First-principles data

SrLa2Mg9 [R-3m, rhombohedral] was studied in DFT (r2SCAN), where its interband contribution to ε_2 at 3 eV equals 7.5 and its interband contribution to ε_2 at 5 eV equals 2.7. Within DFT (r2SCAN), FeIr2Al4 [R-3m, rhombohedral] is found to have a logarithmic volume derivative of the magnetic moment of 1.07 and a bulk modulus of elasticity of 172 GPa. A bismuth-for-selenium substitution in Zn3S2Se [P3m1, trigonal] (on 1 of 4 sublattice sites) was studied in DFT (PBEsol), where its ΔE_sub equals 2.89 eV. Within r2SCAN+rVV10 shifted to the HSE06 gap, CsK2Ag3Sb2 [R-3m, rhombohedral] is found to have a RI (long-wavelength limit) of 2.87, an optical dielectric constant of 8.25, a refractive index at 589 nm of 3.80, a long-wavelength refractive-index anisotropy of 0.087, a Δn at 589 nm of 0.193 and an energy at which direct absorption first reaches 1 per micrometre of 1.62 eV.